First-principles data

AuBa3 (space group P3112) / r²SCAN / crystallographic density Dx: 4.64 g/cm³ / ΔE vs. competing phases: 6 meV per atom / cohesive energy (E_coh): 2.81 eV atom⁻¹ / electronic DOS g(EF): 0.73 per eV per atom
BaO6SrTc2 (space group P4/mmm) / r²SCAN / crystallographic density Dx: 6.72 g/cm³ / ΔE vs. competing phases: 6 meV per atom / cohesive energy (E_coh): 5.76 eV atom⁻¹